Simulation summary

At the HSE06+BSE level, RbCa2O6I (space group R-3) shows an exciton binding energy (lowest direct state) of 1.688 eV and a n_BSE(589 nm) of 1.857.
At the HSE06+BSE level, BeS (space group P-3m1) shows an exciton binding energy (lowest direct state) of 0.691 eV, an energy of the first bright exciton of 5.266 eV and a n_BSE(589 nm) of 2.318.